{"compound": "Ni3Pd", "space_group": "I4/mmm", "method": "SCAN", "net magnetic moment [μB/formula unit]": 2.74}